r2SCAN run on monoclinic Ag2CdSnSe2S2 (C2, monoclinic) finished: density ρ = 5.29 g cm⁻³, energy above the lowest-energy combination of other phases = -1 meV atom⁻¹, cohesion energy = 3.07 eV/atom